Calculated properties

SnPbSi2Ge4 in Cm, no. 8 / RPBE / volume of the unit cell (16 atoms) 443.0 Å³
Pt8NiPd in P4/m, no. 83 / r2SCAN / volume of the conventional unit cell 148.6 Å³ / number of formula units Z 1
RhAsS in P213 / TM / volume of the unit cell 193.5 Å³ / number of formula units Z 4
Ba2ErTaO6 in Fm-3m, no. 225 / r2SCAN / volume of the unit cell 600.6 Å³ / number of atoms in the cell 40 / volume per atom 15.02 Å³
RuPdAs in P4/nmm / r²SCAN+SOC / unit cell volume 94.19 Å³ / number of formula units Z 2
NiAs-type MgS in P63/mmc / PET-OMAD-S (machine-learned potential) / unit cell volume (Z = 2) 70.00 Å³
SnGe in Imm2, no. 44 / PBEsol / unit cell volume 343.4 Å³ / number of atoms in the cell 12
AlCrF5 in C2/c, no. 15 / PBE / conventional cell volume (Z = 4) 361.8 Å³ / volume per atom 12.92 Å³
Al2CO in R-3m, no. 166 / r2SCAN / conventional cell volume (hexagonal axes) 237.0 Å³ / number of atoms in the cell 24
Zn5Al2S8 in I-4m2, no. 119 / PBEsol / volume of the unit cell (Z = 2) 589.2 Å³
Ga4AlN4As in I-4m2, no. 119 / MACE-MPA-0 (machine-learned potential) (remark: doubtful: it relaxed to a cell whose proportions differ from the given one's by over 8%) / conventional cell volume 266.6 Å³ / number of formula units Z 2
TaMoN2 in Pmmn, no. 59 / r2SCAN / unit cell volume 167.2 Å³ / number of formula units Z 4 / volume per atom 10.45 Å³
InAlSe2S in R3m, no. 160 / r2SCAN / cell volume (hexagonal axes) 369.9 Å³ / number of atoms in the cell 15 / volume per atom 24.66 Å³
V2CuGa in Ama2 / r2SCAN / volume of the unit cell (Z = 4) 212.2 Å³ / volume per atom 13.26 Å³
PtNiGe in Pm / PBE / unit cell volume 173.3 Å³ / number of formula units Z 4
WMn4 in I4/m, no. 87 / MACE-MPA-0 (machine-learned potential) (remark: doubtful: it relaxed to a cell whose proportions differ from the given one's by over 8%) / unit cell volume 122.4 Å³ / number of formula units Z 2